Compound  Space group  Functional  Product of resistivity and electron mean free path along the least favourable axis [×10⁻¹⁶ Ω m²]
tantalum chromium aluminum carbide TaCr3Al2C2  P3m1  DFT (r2SCAN)  141
Zr2Zn2Sn  Cmmm  DFT (r2SCAN)  26.2